First-principles data

compound; space group; expt.; functional; density [g/cm³]
PbS; Pnma; PbS (galena, Fm-3m): density = 7.6 g/cm³; r2SCAN+rVV10; 7.58